Simulation summary

Pt5Sn [Cmmm, orthorhombic]
functional: r²SCAN
volume of the conventional unit cell (12 atoms): 191.4 Å³

KSbI4 [C2/m]
functional: r2SCAN+rVV10
volume of the conventional unit cell: 510.5 Å³
number of formula units Z: 2